Task: estimate the DFT-r2SCAN result for CaPdGa6 (space group P4/mmm, No. 123).
Answer: average volume per atom 18.8 Å³ per atom

Task: estimate the r2SCAN+rVV10 result for germanium monoxide (GeO) (space group Pca21, No. 29).
Answer: average volume per atom 15.8 Å³ per atom

Q: What does DFT-HSE06 give for IrC6N6H3 (space group P-31m, No. 162)?
A: The average volume per atom is 13.9 Å³ per atom.

Q: What does DFT-r2SCAN give for Ti2AgN (space group R-3m)?
A: The average volume per atom is 13.6 Å³ per atom.

Q: What does DFT-r2SCAN give for AlGa3As3Sb (space group Cm, No. 8)?
A: The average volume per atom is 24.3 Å³ per atom.

Q: What does DFT-HSE06 give for BiTiOsO6 (space group R3, No. 146)?
A: The average volume per atom is 12.9 Å³ per atom.

Task: estimate the r2SCAN+U result for Na3In3CrO8 (space group R-3m, No. 166).
Answer: average volume per atom 12.6 Å³ per atom

Task: estimate the r2SCAN+rVV10 result for Sc2GeTe4 (space group C2/m, No. 12).
Answer: average volume per atom 29.5 Å³ per atom

Q: What does DFT-PBEsol give for Sc2TiRuAl2 (space group I4mm)?
A: The average volume per atom is 16.8 Å³ per atom.

Q: What does DFT-r2SCAN give for Tl2In17 (space group R-3m)?
A: The average volume per atom is 28.1 Å³ per atom.

Task: estimate the DFT-r2SCAN result for Y4Ga2O9 (space group P21/c).
Answer: average volume per atom 14.0 Å³ per atom

Task: estimate the r2SCAN+U+rVV10 result for K3Mn2Br5Cl2 (space group I4/mmm, No. 139).
Answer: average volume per atom 30.2 Å³ per atom